tetragonal Sc$_2$Sr$_3$O$_6$ (101) surface (space group I4/mmm, no. 139), terminated by ScO over O, from the bulk band edges / DFT (r2SCAN) / surface ionization energy 4.46 eV
orthorhombic GaCuTeS (101) surface (space group I2$_1$2$_1$2$_1$, no. 24), terminated by Cu over S, from the bulk band edges / DFT (r2SCAN) / surface ionization energy 4.97 eV
tetragonal CuSrSeF (100) surface (space group P4/nmm, no. 129), 6.0-Å-thick slab / DFT (r2SCAN) / surface ionization energy 3.16 eV
monoclinic SrBaSiS$_4$ (10-1) surface (space group P2$_1$/m, no. 11), terminated by Sr over S, from the bulk band edges / hybrid DFT (HSE06) / surface ionization energy 5.08 eV
orthorhombic ordered Hg$_{0.5}$Zn$_{0.5}$Se (110) surface (space group Pna2$_1$, no. 33), terminated by HgSe over HgSe, from the bulk band edges / r2SCAN+rVV10 / surface ionization energy 5.59 eV
tetragonal Ba$_4$P$_2$O (101) surface (space group I4/mmm, no. 139), terminated by a half-occupied layer of BaO over Ba, from the bulk band edges / hybrid DFT (HSE06) / surface ionization energy 2.33 eV
Hf2MoO6 (space group P-1), (012) surface, ending in O over O and Hf2MoO2, from the bulk band edges / hybrid DFT (HSE06) / surface ionization energy 6.38 eV
orthorhombic Cu$_2$BaGe$_2$O$_7$ (001) surface (space group Pnma, no. 62), terminated by 2 O over 2 Cu, from the bulk band edges / hybrid DFT (HSE06) / surface ionization energy 7.02 eV
orthorhombic TiCr$_2$La$_2$BaO$_9$ (111) surface (space group Cmmm, no. 65), terminated by O (out of LaCrO) over a half-occupied layer of O, BaTi (out of BaTiO) and 2 O, from the bulk band edges / r2SCAN+U / surface ionization energy 4.53 eV
BaNbF7 (space group P21/m), (010) surface, ending in F over F and BaNbF3, from the bulk band edges / DFT (r2SCAN) / surface ionization energy 9.51 eV
monoclinic lanthanum disulfide (001) surface, terminated by LaS over S, from the bulk band edges / hybrid DFT (HSE06) / surface ionization energy 4.69 eV
Zn4SeS3 (space group R3m), (11-20) surface / r2SCAN+rVV10 / surface ionization energy 6.16 eV
monoclinic Al$_2$GaAs$_3$ (33-1) surface (space group Cc, no. 9), terminated by Al2GaAs3 over Al2GaAs3, from the bulk band edges / hybrid DFT (HSE06) / surface ionization energy 5.64 eV
monoclinic ordered AlP$_{0.6}$As$_{0.4}$ (100) surface (space group C2, no. 5), 17.6-Å-thick slab / HLE17 / surface ionization energy 6.19 eV
triclinic CuWO$_4$ (copper tungstate) (space group P-1, no. 2), (001) surface plane, terminated by O over Cu, from the bulk band edges / DFT (r2SCAN) / surface ionization energy 6.62 eV
triclinic NbCaO$_4$ (001) surface (space group P-1, no. 2), terminated by 2 O over Ca, from the bulk band edges / DFT (r2SCAN) / surface ionization energy 7.88 eV
orthorhombic ordered Mg$_{0.5}$Zn$_{0.5}$Se (100) surface (space group Pmn2$_1$, no. 31), terminated by MgZnSe$_2$ over MgZnSe$_2$, from the bulk band edges / hybrid DFT (HSE06) / surface ionization energy 6.52 eV
α-iodic acid (100) surface, terminated by O over H, I and O, from the bulk band edges / hybrid DFT (HSE06) / surface ionization energy 7.56 eV
cubic HfPtBa$_2$O$_6$ (111) surface (space group Fm-3m, no. 225), terminated by a half-occupied layer of Pt over BaO$_3$, from the bulk band edges / hybrid DFT (HSE06) / surface ionization energy 5.21 eV
monoclinic CaSnAs$_2$O$_8$ (11-2) surface (space group C2/m, no. 12), terminated by O over O, from the bulk band edges / hybrid DFT (HSE06) / surface ionization energy 8.72 eV
Hg2ZnS3 (space group Cmc21), (010) surface, 7.0 Å film / DFT (r2SCAN) / surface ionization energy 5.88 eV
tetragonal AlCd$_2$AgS$_4$ (110) surface (space group I-42m, no. 121), terminated by S over 2 Cd, from the bulk band edges / hybrid DFT (HSE06) / surface ionization energy 6.71 eV
rhombohedral IrMg$_3$O$_6$ (11-20) surface (space group R-3, no. 148), terminated by O over Mg, from the bulk band edges / DFT (r2SCAN) / surface ionization energy 6.33 eV
tetragonal ordered Mg$_{0.25}$Zn$_{0.75}$Te (102) surface (space group I-42m, no. 121), terminated by MgZn$_3$Te$_4$ over MgZn$_3$Te$_4$, from the bulk band edges / hybrid DFT (HSE06) / surface ionization energy 5.82 eV
Y2O2(O2) (space group P-3m1), (10-11) surface / DFT (r2SCAN) / surface ionization energy 5.36 eV
BiZn2SbO6 (space group R3), (11-20) surface, ending in O over 2 O and BiZn2Sb, from the bulk band edges / DFT (r2SCAN) / surface ionization energy 6.71 eV
ordered In$_{0.875}$Ga$_{0.125}$Se, 2D sheet / sX-LDA (remark: doubtful) / ionization energy 6.54 eV
KZn(BH4)Cl2(1 0 0) surface (space group P21/m, No. 11), terminated by a half layer of K, with H and Cl beneath, from the bulk band edges / DFT (r2SCAN) / surface ionization energy 5.85 eV
trigonal TlNO$_2$ (thallium nitrite) (space group P3$_1$21, no. 152), (10-10) surface plane, 15.9-Å-thick slab / DFT (LDA) (remark: doubtful: the cells may differ in a second way, such as a distortion that only some of them made, so their differences needn't come from the stated change) / surface ionization energy 5.35 eV
Sc2Si9B36C (space group Cm), (110) surface, ending in B over Sc, from the bulk band edges / DFT (r2SCAN) / surface ionization energy 4.89 eV
monoclinic Ba$_6$Si$_2$O (001) surface (space group P2$_1$/c, no. 14), terminated by O over 2 Ba, from the bulk band edges / DFT (r2SCAN) / surface ionization energy 2.01 eV
orthorhombic K$_2$RbI$_3$ (100) surface (space group Immm, no. 71), 10.0-Å-thick slab / PBEsol+D3(BJ) / surface ionization energy 5.30 eV